Simulation summary

crystal & system & functional & remark & result \\
\hline
amorphous Al2SiO5 & N interstitial defect & HSE06 & this method missed its lab check; a learned potential made the glass; HSE06 spreads holes too much in silica & trap level σ over sites (vertical transition +1 → 0, energies from Ev) 0.60 eV; trap level σ over sites (vertical transition 0 → -1, energies from Ev) 0.40 eV; trap level σ over sites (vertical transition -1 → 0, energies from Ev) 0.36 eV \\
amorphous AlN & Al-site Ta & HSE06 & this method missed its lab check in oxides; a learned potential made the glass; only 3 of 6 sites gave a value & trap level σ over sites (vertical transition -1 → 0, energies from Ev) 0.14 eV \\